DFT results

TeSeO4 (space group Cc) by r²SCAN shifted to the HSE06 gap -> refractive index along the c axis at 589 nm 1.97, refractive index along the b axis at 589 nm 2.13, refractive index at 589 nm normal to the bc plane 2.30